Formula	Space group	Method	Result
Gd2CN3I	Cmmm, No. 65	r2SCAN	first-neighbor distance r(C–N) 1.23 Å; first-neighbor distance r(Gd–N) 2.25 Å; first-neighbor distance r(Gd–I) 3.22 Å
Sn3PdMg	C2/m, No. 12	r2SCAN	first-neighbor distance r(Mg–Pd) 2.67 Å; first-neighbor distance r(Pd–Sn) 2.70 Å
Rh3Si	Pnma, No. 62	r2SCAN	first-neighbor distance r(Rh–Si) 2.39 Å
BaMg3Ge2	C2/m	r2SCAN	first-neighbor distance r(Mg–Ge) 2.69 Å; first-neighbor distance r(Ba–Ge) 3.43 Å
UTl2Te2Br2	P-1, No. 2	r2SCAN+rVV10	first-neighbor distance r(U–Br) 2.74 Å; first-neighbor distance r(U–Te) 2.99 Å; first-neighbor distance r(Tl–Te) 3.27 Å
Cd2Cs3Br7	I4/mmm, No. 139	r2SCAN+rVV10	first-neighbor distance r(Cd–Br) 2.71 Å; first-neighbor distance r(Cs–Br) 3.58 Å
C14H17NO6S	P-1, No. 2	r2SCAN+rVV10	first-neighbor distance r(H–O) 1.01 Å; first-neighbor distance r(H–N) 1.02 Å; first-neighbor distance r(C–H) 1.08 Å; first-neighbor distance r(C–O) 1.23 Å; shortest C–C bond length 1.34 Å; first-neighbor distance r(O–S) 1.43 Å
InCsTe2	C2/c, No. 15	r2SCAN+rVV10	first-neighbor distance r(In–Te) 2.78 Å; first-neighbor distance r(Cs–Te) 3.78 Å